Calculated properties

CsNa2Bi (Pmmn) was studied in r2SCAN+rVV10 shifted to the HSE06 gap, where its n$_{∞}$ equals 2.88, its optical dielectric constant equals 8.30, its optical constant n at 589 nm equals 3.53, its optical birefringence (λ → ∞) equals 0.172, its birefringence at 589 nm equals 0.392 and its lowest photon energy with direct absorption coefficient α$_{dir}$ ≥ 1 μm⁻¹ equals 0.74 eV.